{"compound": "SbOF (antimony(III) oxyfluoride)", "space_group": "Pnma", "method": "r²SCAN+rVV10", "me* [m_e]": 0.63}
{"compound": "TlBi(SO4)2", "space_group": "R-3", "method": "DFT-r2SCAN", "me* [m_e]": 1.20}
{"compound": "CuGa2PS2", "space_group": "I-4m2", "system": "+4.5% uniaxial strain along [001]", "method": "DFT-PBEsol", "me* [m_e]": 0.11}
{"compound": "sodium zinc tin oxide Na2ZnSnO4", "space_group": "P2/m", "method": "DFT-r2SCAN", "me* [m_e]": 0.33}
{"compound": "ordered PbS0.2Se0.8", "space_group": "I4/mmm", "method": "DFT (LDA)", "remark": "doubtful: the gap is so narrow that the bands may be inverted", "me* [m_e]": 0.11}
{"compound": "Hf3TiRh4P4", "space_group": "P-43m", "method": "DFT-PBEsol", "me* [m_e]": 0.53}
{"compound": "ZnMn2F6", "space_group": "P42/mnm", "method": "r²SCAN+U", "me* [m_e]": 0.51}
{"compound": "GdFe(CN)6·4H2O", "space_group": "Cmcm", "method": "r²SCAN+rVV10", "me* [m_e]": 3.10}
{"compound": "SrMg2Sb2O8", "space_group": "R-3", "system": "+2.25% isotropic strain within the (0001) plane", "method": "DFT-r2SCAN", "me* [m_e]": 0.38}
{"compound": "FeS6F2", "space_group": "P-1", "system": "FM spin arrangement", "method": "rev-vdW-DF2", "me* [m_e]": 2.57}
{"compound": "copper manganese bromide CuMn2Br5", "space_group": "Cm", "method": "r²SCAN+U+rVV10", "me* [m_e]": 0.56}
{"compound": "C5H8Te3", "space_group": "C2/c", "system": "P = 2 GPa", "method": "DFT (LDA)", "me* [m_e]": 0.64}
{"compound": "K3GdGe3O8(OH)2", "space_group": "Pnma", "method": "DFT-r2SCAN", "me* [m_e]": 0.48}
{"compound": "palladium ruthenium fluoride PdRuF6", "space_group": "R-3", "method": "DFT-r2SCAN", "me* [m_e]": 7.30}
{"compound": "SrTa2O6 (strontium metatantalate)", "space_group": "P4/mmm", "method": "DFT-r2SCAN", "me* [m_e]": 0.45}
{"compound": "SrSb2F12", "space_group": "C2", "method": "r²SCAN+rVV10", "me* [m_e]": 0.83}
{"compound": "Mg2Ge3O8", "space_group": "P63mc", "method": "HSE06 with spin-orbit coupling where it matters, over all directions", "me* [m_e]": 0.34}
{"compound": "ordered Cs0.5Rb0.5CdAs", "space_group": "P4mm", "method": "DFT-r2SCAN", "me* [m_e]": 0.23}
{"compound": "Al2PNbO8", "space_group": "Cmmm", "method": "DFT-PBEsol", "me* [m_e]": 0.94}
{"compound": "Al2CrO5", "space_group": "C2/c", "method": "r²SCAN+U", "me* [m_e]": 3.50}
{"compound": "ordered VOBr0.5Cl0.5", "space_group": "Pmm2", "method": "r²SCAN+U+rVV10", "me* [m_e]": 4.60}
{"compound": "CO2 (carbon dioxide)", "space_group": "Pbcn", "system": "P = 1 GPa", "method": "DFT (LDA)", "me* [m_e]": 0.74}